Computed values

TlSe-type InGaSe2, (100) face, film thickness 8.1 Å / HSE06 / computed energy band gap 0.0 eV
Th2SbN2 (I4/mmm) / r2SCAN / stiffness matrix element C11 157 GPa / stiffness matrix element C12 70.0 GPa / stiffness matrix element C13 40.2 GPa / stiffness matrix element C33 101 GPa / stiffness matrix element C44 20.7 GPa / stiffness matrix element C66 82.0 GPa